Computed values

hexagonal CsAlF4 (cesium tetrafluoroaluminate) (P-62m), absolute temperature 300 K / r2SCAN meta-GGA / lattice thermal conductivity 1.8 W/(m K) / isotopically pure lattice thermal conductivity 1.8 W/(m K) / lattice thermal conductivity in 100 nm grains 1.7 W/(m K) / lattice thermal diffusivity 0.85 mm²/s / isochoric heat capacity 2.11 MJ/(m³ K) / heat capacity weighted anharmonic linewidth percent of frequency 4.3
orthorhombic CdSiN2 (Pna21), absolute temperature 600 K / r2SCAN meta-GGA / lattice thermal conductivity 11 W/(m K) / isotopically pure lattice thermal conductivity 11 W/(m K) / lattice thermal conductivity in 100 nm grains 5.1 W/(m K) / lattice thermal diffusivity 3.6 mm²/s / isochoric heat capacity 3.07 MJ/(m³ K) / heat capacity weighted anharmonic linewidth percent of frequency 1.8
tetragonal PbK2P4O12 (I-4), absolute temperature 300 K / r2SCAN meta-GGA / lattice thermal conductivity (a) 0.71 W/(m K) / lattice thermal conductivity (b) 0.71 W/(m K) / lattice thermal conductivity (c) 0.62 W/(m K)
PtP2S6 (R3), at 300 K / r²SCAN+rVV10 / lattice thermal conductivity (a) 15 W/(m K) / lattice thermal conductivity (b) 15 W/(m K) / lattice thermal conductivity (c) 2.2 W/(m K)
triclinic CuK6Si2O8 (P-1), absolute temperature 300 K / r2SCAN meta-GGA / lattice thermal conductivity (a) 1.1 W/(m K) / lattice thermal conductivity (b) 1.2 W/(m K) / lattice thermal conductivity (c) 1.4 W/(m K)
monoclinic Sr2Mn3H2P4O16 (P21/c), absolute temperature 300 K / r²SCAN+U / lattice thermal conductivity 1.1 W/(m K) / isotopically pure lattice thermal conductivity 1.1 W/(m K) / lattice thermal conductivity in 100 nm grains 1.1 W/(m K) / lattice thermal diffusivity 0.51 mm²/s / isochoric heat capacity 2.23 MJ/(m³ K) / heat capacity weighted anharmonic linewidth percent of frequency 5.3
β′-lithium nickel phosphate, absolute temperature 300 K / r²SCAN+U / lattice thermal conductivity (a) 9.2 W/(m K) / lattice thermal conductivity (b) 9.3 W/(m K) / lattice thermal conductivity (c) 9.7 W/(m K)
double perovskite MoMnSr2O6 (P21/c), absolute temperature 300 K / r²SCAN+U / lattice thermal conductivity (a) 2.5 W/(m K) / lattice thermal conductivity (b) 2.4 W/(m K) / lattice thermal conductivity (c) 2.6 W/(m K)